Simulation summary

r²SCAN predicts that NbNiGa (F-43m) has a vibrational entropy (50 K) of 3.9 J/(mol K), a vibrational entropy (100 K) of 20.4 J/(mol K), a vibrational entropy (200 K) of 56.1 J/(mol K), a vibrational entropy (298 K) of 82.2 J/(mol K), a vibrational entropy (600 K) of 132.3 J/(mol K) and a vibrational entropy (1000 K) of 169.8 J/(mol K).

r²SCAN predicts that InNaGe<sub>2</sub>O<sub>6</sub> (C2/c, #15) has a vibrational entropy (50 K) of 14 J/(mol K), a vibrational entropy (100 K) of 53 J/(mol K), a vibrational entropy (200 K) of 135 J/(mol K), a vibrational entropy (298 K) of 202 J/(mol K), a vibrational entropy (600 K) of 350 J/(mol K) and a vibrational entropy (1000 K) of 470 J/(mol K).

r²SCAN predicts that V5Si3 (I4/mcm) has a vibrational entropy (50 K) of 4.0 J/(mol K), a vibrational entropy (100 K) of 30.4 J/(mol K), a vibrational entropy (200 K) of 104.0 J/(mol K), a vibrational entropy (298 K) of 166.4 J/(mol K), a vibrational entropy (600 K) of 293.6 J/(mol K) and a vibrational entropy (1000 K) of 392.8 J/(mol K). Experimentally, it has a standard entropy of 208.78 J/(mol K) (298 K).

r²SCAN predicts that AlCuGeSe<sub>4</sub> (I-4, #82) has a vibrational entropy (50 K) of 30.8 J/(mol K), a vibrational entropy (100 K) of 87.5 J/(mol K), a vibrational entropy (200 K) of 178.5 J/(mol K), a vibrational entropy (298 K) of 240.8 J/(mol K), a vibrational entropy (600 K) of 358.4 J/(mol K) and a vibrational entropy (1000 K) of 446.6 J/(mol K).

r²SCAN predicts that KNdS<sub>2</sub>O<sub>8</sub> (P-1, #2) has a vibrational entropy (50 K) of 22 J/(mol K), a vibrational entropy (100 K) of 72 J/(mol K), a vibrational entropy (200 K) of 162 J/(mol K), a vibrational entropy (298 K) of 234 J/(mol K), a vibrational entropy (600 K) of 395 J/(mol K) and a vibrational entropy (1000 K) of 534 J/(mol K).

r²SCAN gives PdY (Cmcm, #63) a vibrational entropy (50 K) of 12.0 J/(mol K), a vibrational entropy (100 K) of 34.4 J/(mol K), a vibrational entropy (200 K) of 64.8 J/(mol K), a vibrational entropy (298 K) of 84.0 J/(mol K), a vibrational entropy (600 K) of 118.4 J/(mol K) and a vibrational entropy (1000 K) of 143.8 J/(mol K).

r²SCAN gives CuNa<sub>2</sub>As (Cmcm, #63) a vibrational entropy (50 K) of 16.4 J/(mol K), a vibrational entropy (100 K) of 53.2 J/(mol K), a vibrational entropy (200 K) of 110.0 J/(mol K), a vibrational entropy (298 K) of 147.2 J/(mol K), a vibrational entropy (600 K) of 215.2 J/(mol K) and a vibrational entropy (1000 K) of 266.0 J/(mol K).

r²SCAN predicts that KH (Fm-3m, #225) has a vibrational entropy (50 K) of 6.8 J/(mol K), a vibrational entropy (100 K) of 19.0 J/(mol K), a vibrational entropy (200 K) of 36.6 J/(mol K), a vibrational entropy (298 K) of 50.2 J/(mol K), a vibrational entropy (600 K) of 79.6 J/(mol K) and a vibrational entropy (1000 K) of 103.8 J/(mol K).

r²SCAN gives In<sub>3</sub>S<sub>4</sub> (Fd-3m, #227) a vibrational entropy (50 K) of 37.1 J/(mol K), a vibrational entropy (100 K) of 96.6 J/(mol K), a vibrational entropy (200 K) of 191.8 J/(mol K), a vibrational entropy (298 K) of 255.5 J/(mol K), a vibrational entropy (600 K) of 373.8 J/(mol K) and a vibrational entropy (1000 K) of 462.0 J/(mol K).

r²SCAN predicts that Sn<sub>2</sub>Ba<sub>3</sub>O<sub>7</sub> (I4/mmm, #139) has a vibrational entropy (50 K) of 24 J/(mol K), a vibrational entropy (100 K) of 89 J/(mol K), a vibrational entropy (200 K) of 211 J/(mol K), a vibrational entropy (298 K) of 305 J/(mol K), a vibrational entropy (600 K) of 494 J/(mol K) and a vibrational entropy (1000 K) of 642 J/(mol K).

r²SCAN predicts that ordered Zr<sub>0.25</sub>Ti<sub>0.75</sub>N (Cmmm, #65) has a vibrational entropy (50 K) of 0.8 J/(mol K), a vibrational entropy (100 K) of 5.8 J/(mol K), a vibrational entropy (200 K) of 20.2 J/(mol K), a vibrational entropy (298 K) of 33.6 J/(mol K), a vibrational entropy (600 K) of 63.4 J/(mol K) and a vibrational entropy (1000 K) of 87.8 J/(mol K).

r²SCAN+rVV10 gives C<sub>6</sub>H<sub>4</sub>Cl<sub>2</sub>CuN<sub>2</sub>S (P2<sub>1</sub>/m, #11) a vibrational entropy (50 K) of 27 J/(mol K), a vibrational entropy (100 K) of 77 J/(mol K), a vibrational entropy (200 K) of 162 J/(mol K), a vibrational entropy (298 K) of 230 J/(mol K), a vibrational entropy (600 K) of 398 J/(mol K) and a vibrational entropy (1000 K) of 557 J/(mol K).

r²SCAN predicts that Ruddlesden–Popper Ru<sub>3</sub>Sr<sub>4</sub>O<sub>10</sub> (Cmce, #64) has a vibrational entropy (50 K) of 27 J/(mol K), a vibrational entropy (100 K) of 105 J/(mol K), a vibrational entropy (200 K) of 264 J/(mol K), a vibrational entropy (298 K) of 393 J/(mol K), a vibrational entropy (600 K) of 658 J/(mol K) and a vibrational entropy (1000 K) of 867 J/(mol K).

r²SCAN gives InCuHo (P-62m, #189) a vibrational entropy (50 K) of 17.1 J/(mol K), a vibrational entropy (100 K) of 50.1 J/(mol K), a vibrational entropy (200 K) of 95.7 J/(mol K), a vibrational entropy (298 K) of 124.2 J/(mol K), a vibrational entropy (600 K) of 175.8 J/(mol K) and a vibrational entropy (1000 K) of 213.9 J/(mol K).

r²SCAN+U predicts that UNaI<sub>4</sub>Cl<sub>2</sub> (C2, #5) has a vibrational entropy (50 K) of 110.4 J/(mol K), a vibrational entropy (100 K) of 211.2 J/(mol K), a vibrational entropy (200 K) of 335.2 J/(mol K), a vibrational entropy (298 K) of 411.2 J/(mol K), a vibrational entropy (600 K) of 548.8 J/(mol K) and a vibrational entropy (1000 K) of 650.4 J/(mol K).

r²SCAN predicts that Ga<sub>2</sub>AuCuO<sub>4</sub> (P-6m2, #187) has a vibrational entropy (50 K) of 15.2 J/(mol K), a vibrational entropy (100 K) of 49.6 J/(mol K), a vibrational entropy (200 K) of 116.8 J/(mol K), a vibrational entropy (298 K) of 172.8 J/(mol K), a vibrational entropy (600 K) of 294.4 J/(mol K) and a vibrational entropy (1000 K) of 392.0 J/(mol K).